Simulation summary

Formula; Symmetry; Theory; Result
Ti3Cu4Si2; P-62m; optB88-vdW; "conventional cell volume 124.3 Å³; number of atoms in the cell 9"
hexagonal AlIrTa; P-62m, No. 189; MS1; conventional cell volume (9 atoms) 137.9 Å³